cubic perovskite barium cerium oxide by r2SCAN+rVV10 -> unit-cell volume (5 atoms) 86.90 Å³
tetragonal TiRuCN (P4/mmm) by LDA -> unit-cell volume (Z = 1) 37.76 Å³
Mg2ZnSe2Te (I-4m2) by PBEsol -> unit-cell volume (Z = 2) 323.9 Å³
cubic TiSiO₄ (titanium orthosilicate) (F-43m) by PBE+U -> unit-cell volume 504.3 Å³, number of atoms in the cell 24
cubic MgIn₂S₄ (magnesium thioindate) (Fd-3m) by r2SCAN -> unit-cell volume 1260 Å³, number of formula units Z 8, volume per atom 22.50 Å³
cubic AgCuSi (F-43m) by r2SCAN+D3(BJ) -> unit-cell volume (Z = 4) 189.3 Å³
trigonal Pd₈InB (P3m1) by r2SCAN -> unit-cell volume 589.2 Å³, number of formula units Z 4
tetragonal MgAg₂GeS₄ (P-42m) by PET-OMAD-S (machine-learned potential) -> unit-cell volume 174.3 Å³, number of atoms in the cell 8